Q: What does DFT-PBEsol give for TaNbW₂ [#10]?
A: The lowest zone-center optical phonon frequency (negative if imaginary) is 139.4 cm-1, the dimensionless electron–phonon coupling λel-ph is 0.334 and the electronic mean free path ℓ at room temperature is 12.96 nm.

Task: estimate the r2SCAN+rVV10 with HSE06 band edges result for a Cl atom occupying a S lattice site in beta-GaS [#194].
Answer: (0/+) level relative to the valence band maximum 1.57 eV, donor ionization energy (0/+) 0.83 eV, acceptor ionization energy (-/0) 1.70 eV and (-/0) level's depth below the conduction band minimum 0.70 eV

Task: estimate the DFT (r2SCAN) result for BaGa₂Ge₂O₈ [#15].
Answer: elastic stiffness constant C44 18.3 GPa, elastic stiffness constant C55 32.8 GPa, elastic stiffness constant C66 19.6 GPa, elastic stiffness constant C15 8.2 GPa, elastic stiffness constant C25 -13.8 GPa and elastic stiffness constant C35 0.0 GPa

Task: estimate the DFT (r2SCAN) result for Mg₁₄MnAl [#38].
Answer: mean atoms-in-molecules (AIM) basin volume for Mg 13.3 Å3, mean atoms-in-molecules (AIM) basin volume for Mn 50.6 Å3 and mean atoms-in-molecules (AIM) basin volume for Al 50.9 Å3

Q: What does DFT (r2SCAN) give for Sr₄Au₅Ge₂ [#10]?
A: The imaginary part of the dielectric constant due to interband transitions at 0.5 eV is 42, the imaginary part of the dielectric constant due to interband transitions at 0.75 eV is 29, the imaginary part of the dielectric constant due to interband transitions at 1 eV is 30, the imaginary part of the dielectric constant due to interband transitions at 1.25 eV is 28, the imaginary part of the dielectric constant due to interband transitions at 1.5 eV is 25 and the imaginary part of the dielectric constant due to interband transitions at 2 eV is 9.8.

Q: What does DFT (r2SCAN) give for YNi₂Ir₃ [#191]?
A: The yttrium 4d density of states at the Fermi energy per eV per yttrium atom is 0.22, the nickel 3d density of states at the Fermi energy per eV per nickel atom is 0.66 and the iridium 5d density of states at the Fermi energy per eV per iridium atom is 0.89.

Q: What does PBEsol+DMFT give for La₂Mn₃RhP₄ [#115]?
A: The largest long-lived d-shell local moment in the paramagnetic state is 0.600 μB and the largest instantaneous d-electron local moment is 1.990 μB.

Task: estimate the DFT (r2SCAN) result for DyVO₄ [#88].
Answer: E(VB) − E(VB−1) 0.00 eV

Task: estimate the DFT (r2SCAN) result for PtSeO4 [C2/c].
Answer: formation energy per atom -0.47 eV per atom

Task: estimate the DFT-PBEsol result for thortveitite-type In₂Ge₂O₇ [#12] (shear strain of +4.5% between the [001] and [010] directions).
Answer: effective mass of electrons 0.23 mₑ

Q: What does DFT (r2SCAN) give for BaMg(SO₄)₂ [#148]?
A: The B/G is 1.54, the vl is 5.29 km/s, the shear sound velocity is 3.12 km/s, the Debye velocity is 3.45 km/s, the θ_Debye is 441 K and the glass limit of κ_lat is 1.2 W/m-K.

Task: estimate the DFT (r2SCAN) result for Ca₃Cu₄Zn₂ [#12].
Answer: per-atom electron population of the occupied Cu(3d) states 9.9, EF-referenced center of mass of the occupied Cu 3d partial DOS -3.03 eV, per-atom electron population of the occupied Zn(3d) states 10 and EF-referenced center of mass of the occupied Zn 3d partial DOS -7.43 eV

Q: What does DFT (r2SCAN) give for Ga₂AlN₃ [#44]?
A: The maximum e33 over all directions is 0.48 C m⁻², the largest longitudinal piezoelectric modulus d is 1.4 pC/N, the maximum shear piezoelectric response d_shear is 2.4 pC/N, the hydrostatic charge coefficient dh (absolute value) is 0.0 pC/N, the maximum g33 over all directions is 16.9 mV m/N and the maximum piezoelectric coupling k² for the thickness mode is 0.6 %.

Q: What does r2SCAN shifted to the HSE06 gap give for K2NpTaO6 [Fm-3m]?
A: The absorption coefficient at 589 nm from direct transitions is 0.00 per μm and the photovoltaic efficiency limit of a 0.5 μm film from direct optical transitions is 2.8 %.

Task: estimate the hybrid DFT (HSE06) result for PbVO2H [P4/mmm].
Answer: magnetization M 0.00 Bohr magnetons per atom

Q: What does HSE06 + spin-orbit coupling give for the junction between In₀.₃₇₅Ga₀.₆₂₅As₀.₈₁₂₅Sb₀.₁₈₇₅ and In₀.₁₂₅Al₀.₆₂₅Ga₀.₂₅As₀.₅Sb₀.₅ on InP(001)?
A: The electron barrier from In₀.₃₇₅Ga₀.₆₂₅As₀.₈₁₂₅Sb₀.₁₈₇₅ into In₀.₁₂₅Al₀.₆₂₅Ga₀.₂₅As₀.₅Sb₀.₅ is 0.934 eV, the hole barrier from In₀.₃₇₅Ga₀.₆₂₅As₀.₈₁₂₅Sb₀.₁₈₇₅ into In₀.₁₂₅Al₀.₆₂₅Ga₀.₂₅As₀.₅Sb₀.₅ is 0.0853 eV, the calculated band gap of In₀.₃₇₅Ga₀.₆₂₅As₀.₈₁₂₅Sb₀.₁₈₇₅ is 0.505 eV and the calculated band gap of In₀.₁₂₅Al₀.₆₂₅Ga₀.₂₅As₀.₅Sb₀.₅ is 1.52 eV.

Task: estimate the DFT (r2SCAN) result for CaCuZn [#12].
Answer: density of states at the Fermi level 0.54 per eV per atom

Task: estimate the r2SCAN + spin-orbit coupling result for K2SrHfH8 [I-4].
Answer: spin splitting ΔEVB 9 meV, valence-band linear Rashba/Dresselhaus spin-splitting coefficient 0.08 eV Å and conduction-electron spin splitting 0.00 meV

Task: estimate the DFT (r2SCAN) result for Fe₂Co [#123].
Answer: Vzz at the Co nucleus -0.30 ×10²¹ V/m², Co quadrupolar asymmetry parameter ηQ 0.00, absolute value of the nuclear quadrupole coupling constant of cobalt 3.04 MHz and highest nuclear quadrupole resonance frequency of cobalt 0.652 MHz

Q: What does r2SCAN+rVV10 give for La5As4Br [I4/m]?
A: The formation energy per atom is -1.86 eV per atom.

Task: estimate the r2SCAN+rVV10 result for Nb₅V₃S₂₀ [#8].
Answer: energy of exfoliation 23.8 meV/Å^2, E_exfoliation 57 meV atom⁻¹, work function difference ΔΦ between the two faces of the monolayer 0.10 eV and vertical distance between the top and bottom atoms of a layer 7.27 Å

Task: estimate the HSE06 + spin-orbit coupling result for CB electrons in BaGa₂Se₂S₂ [#66].
Answer: S (300 K, doping 1e+18 cm⁻³) -380 μV/K, S (300 K, doping 1e+19 cm⁻³) -191 μV/K, S (300 K, doping 1e+20 cm⁻³) -61 μV/K and S (300 K, doping 1e+21 cm⁻³) -24 μV/K

Task: estimate the DFT (r2SCAN) result for Sc₆Si₅ [#72].
Answer: imaginary part of the dielectric constant due to interband transitions at 0.5 eV 35, imaginary part of the dielectric constant due to interband transitions at 0.75 eV 35, imaginary part of the dielectric constant due to interband transitions at 1 eV 31, imaginary part of the dielectric constant due to interband transitions at 1.25 eV 26, imaginary part of the dielectric constant due to interband transitions at 1.5 eV 21 and imaginary part of the dielectric constant due to interband transitions at 2 eV 20

Task: estimate the DFT (r2SCAN) result for Na₂HgS₂ [#139].
Answer: formation energy per atom -0.91 eV per atom